We ran SevenNet-0 (machine-learned potential) on PbAl2ZrSe6 in I-42m and found that its unit cell volume (Z = 2) is 458.8 Å³ and its volume per atom is 22.94 Å³.

We ran PBEsol on Li2BaGeO4 in I-42m and found that its unit cell volume is 204.8 Å³, its number of atoms in the cell is 16 and its volume per atom is 12.80 Å³.

When OsTeSe in #10 is calculated with PET-MAD-S 1.6 (machine-learned potential), the unit cell volume is 127.6 Å³ and the number of atoms in the cell is 6.

When Tl₂InSbSe₄ in #166 is calculated with r2SCAN, the unit cell volume (hexagonal axes) is 673.0 Å³, the number of formula units Z is 3 and the volume per atom is 28.04 Å³.

When C₆H₈B₂Se₄ in #2 is calculated with rVV10, the unit cell volume is 276.7 Å³, the number of formula units Z is 1 and the volume per atom is 13.83 Å³.

When cesium titanium sulfide (CsTiS₂) in #160 is calculated with r2SCAN, the unit cell volume (hexagonal axes) is 284.6 Å³ and the number of atoms in the cell is 12.

When ilmenite-type TiNiO₃ is calculated with PBEsol, the unit cell volume (hexagonal axes, Z = 6) is 294.2 Å³ and the volume per atom is 9.807 Å³.

When Ge2SbAlTe5 in P3m1 is calculated with rVV10, the unit cell volume is 267.9 Å³ and the number of atoms in the cell is 9.

When potassium fluoride (KF₂) in #166 is calculated with PBEsol, the unit cell volume (hexagonal axes) is 374.6 Å³, the number of formula units Z is 6 and the volume per atom is 20.81 Å³.

When intermetallic Pt₂PdSn in #123 is calculated with SOGGA, the unit cell volume is 62.92 Å³ and the number of formula units Z is 1.

We ran r2SCAN on GeSiO4 in P21 and found that its unit cell volume is 184.7 Å³, its number of formula units Z is 2 and its volume per atom is 15.39 Å³.

When intermetallic Ta₂NbAl₂ in #127 is calculated with PBEsol, the unit cell volume is 166.6 Å³ and the number of formula units Z is 2.

We ran PBEsol on Au2Bi2O2SeS in Imma and found that its unit cell volume (32 atoms) is 594.0 Å³ and its volume per atom is 18.56 Å³.

We ran PBEsol on AuBS₂ in #122 and found that its unit cell volume is 249.6 Å³, its number of atoms in the cell is 16 and its volume per atom is 15.60 Å³.

We ran SevenNet-l3i5 (machine-learned potential) on hexagonal-diamond Ge in P63/mmc and found that its unit cell volume is 95.57 Å³ and its number of atoms in the cell is 4.

We ran r2SCAN+rVV10 on IrPtB in P-3m1 and found that its unit cell volume (6 atoms) is 72.78 Å³ and its volume per atom is 12.13 Å³.

When intermetallic Rb₂CaSn in #63 is calculated with PET-OMAD-S (machine-learned potential), the unit cell volume (Z = 4) is 777.3 Å³ and the volume per atom is 48.58 Å³.

We ran rSCAN on niobium nickel silicide (NbNi₂Si) in #225 and found that its unit cell volume is 201.5 Å³ and its number of formula units Z is 4.

When intermetallic AuNiIn₂ in #156 is calculated with PET-OMat-S (machine-learned potential), the unit cell volume (Z = 1) is 80.26 Å³ and the volume per atom is 20.06 Å³.

We ran LDA on InB₂P₃ in #63 and found that its unit cell volume (Z = 4) is 430.7 Å³ and its volume per atom is 17.95 Å³.

We ran r2SCAN on cesium aluminum titanium fluoride (CsAl₂Ti₂F₁₅) in #5 and found that its unit cell volume is 548.0 Å³ and its number of formula units Z is 2.

We ran r2SCAN+rVV10 on AgGeBSe₄ in #82 and found that its unit cell volume (14 atoms) is 320.9 Å³.

When Sc2OSe2 in P21/c is calculated with r2SCAN, the unit cell volume (Z = 4) is 381.8 Å³.

When Au3CuSn4 in C2/m is calculated with PW91, the unit cell volume (16 atoms) is 368.1 Å³.